gallium mononitride in P6₃mc, #186, In–vacancy pair moving on the Ga sublattice, wurtzite, q = -3 by HSE → migration barrier (within the (0 0 1) plane) 2.20 eV, top of the highest hop in which the guest moves 1.43 eV